First-principles data

compound, space group, theory, result
C4H8Br2N4, P21/c, r2SCAN+rVV10, DOS effective mass md* of the conduction band 7.5 m_0; effective density of states for electrons at T = 300 K 5.2e+20 cm^-3; energy of the next conduction band above the lowest one 0.00 eV; effective mass of a hole (m*h) 31 m_0; DOS effective mass m*_DOS (holes) 13 m_0; valence band effective density of states Nv at 300 K 1.2e+21 cm^-3
tetragonal GeVO₄, I4₁md, r2SCAN+U, DOS effective mass md* of the conduction band 11 m_0; effective density of states for electrons at T = 300 K 9.2e+20 cm^-3; energy distance to the next-lowest conduction band with the same spin orientation 0.11 eV; effective mass of a hole (m*h) 6.3 m_0; DOS effective mass m*_DOS (holes) 7.5 m_0; valence band effective density of states Nv at 300 K 5.2e+20 cm^-3
tetragonal LiFeAlF₆, P4₂nm, r2SCAN+U, DOS effective mass md* of the conduction band 40 m_0; effective density of states for electrons at T = 300 K 6.4e+21 cm^-3; energy distance to the next-lowest conduction band with the same spin orientation 0.00 eV; exchange splitting between the conduction band minima of the two spin channels 0.56 eV; DOS effective mass m*_DOS (holes) 32 m_0; valence band effective density of states Nv at 300 K 4.5e+21 cm^-3
rhombohedral Ra₃Cu₂H₈, R-3m, r²SCAN, DOS effective mass md* of the conduction band 1.9 m_0; effective density of states for electrons at T = 300 K 6.5e+19 cm^-3; energy of the next conduction band above the lowest one 0.64 eV; effective mass of a hole (m*h) 1.3 m_0; DOS effective mass m*_DOS (holes) 3.1 m_0; valence band effective density of states Nv at 300 K 1.4e+20 cm^-3
orthorhombic KIrTeO₆, Imma, r²SCAN, DOS effective mass md* of the conduction band 1.3 m_0; effective density of states for electrons at T = 300 K 3.8e+19 cm^-3; energy distance to the next-lowest conduction band with the same spin orientation 0.00 eV; effective mass of a hole (m*h) 3.0 m_0; DOS effective mass m*_DOS (holes) 4.0 m_0; valence band effective density of states Nv at 300 K 2e+20 cm^-3
monoclinic C₇H₆N₂O₈, C2, r2SCAN+rVV10, DOS effective mass md* of the conduction band 7.4 m_0; effective density of states for electrons at T = 300 K 5e+20 cm^-3; energy of the next conduction band above the lowest one 0.01 eV; effective mass of a hole (m*h) 2.4 m_0; DOS effective mass m*_DOS (holes) 4.9 m_0; valence band effective density of states Nv at 300 K 2.7e+20 cm^-3
C8H12ClN3O3S, P21, r2SCAN+rVV10, DOS effective mass md* of the conduction band 8.1 m_0; effective density of states for electrons at T = 300 K 5.7e+20 cm^-3; energy of the next conduction band above the lowest one 0.00 eV; effective mass of a hole (m*h) 10 m_0; DOS effective mass m*_DOS (holes) 9.4 m_0; valence band effective density of states Nv at 300 K 7.2e+20 cm^-3
Rb2Zn3GeP4, C222, r²SCAN, DOS effective mass md* of the conduction band 0.45 m_0; effective density of states for electrons at T = 300 K 7.5e+18 cm^-3; energy of the next conduction band above the lowest one 1.40 eV; effective mass of a hole (m*h) 0.63 m_0; DOS effective mass m*_DOS (holes) 2.4 m_0; valence band effective density of states Nv at 300 K 9.5e+19 cm^-3
orthorhombic SrAs, Pbca, r2SCAN+rVV10, DOS effective mass md* of the conduction band 0.67 m_0; effective density of states for electrons at T = 300 K 1.4e+19 cm^-3; energy of the next conduction band above the lowest one 0.00 eV; effective mass of a hole (m*h) 0.91 m_0; DOS effective mass m*_DOS (holes) 1.3 m_0; valence band effective density of states Nv at 300 K 3.6e+19 cm^-3
BaSiTe3, P-1, r2SCAN+rVV10, DOS effective mass md* of the conduction band 1.7 m_0; effective density of states for electrons at T = 300 K 5.7e+19 cm^-3; energy of the next conduction band above the lowest one 0.31 eV; effective mass of a hole (m*h) 0.71 m_0; DOS effective mass m*_DOS (holes) 1.8 m_0; valence band effective density of states Nv at 300 K 6e+19 cm^-3
monoclinic TlHgAuS₂, P2/c, r2SCAN+rVV10, DOS effective mass md* of the conduction band 0.33 m_0; effective density of states for electrons at T = 300 K 4.7e+18 cm^-3; energy of the next conduction band above the lowest one 1.12 eV; effective mass of a hole (m*h) 0.83 m_0; DOS effective mass m*_DOS (holes) 1.2 m_0; valence band effective density of states Nv at 300 K 3.5e+19 cm^-3
rhombohedral TlCd₂PaO₆, R3, r²SCAN, DOS effective mass md* of the conduction band 0.54 m_0; effective density of states for electrons at T = 300 K 9.8e+18 cm^-3; energy of the next conduction band above the lowest one 1.26 eV; effective mass of a hole (m*h) 1.4 m_0; DOS effective mass m*_DOS (holes) 4.0 m_0; valence band effective density of states Nv at 300 K 2e+20 cm^-3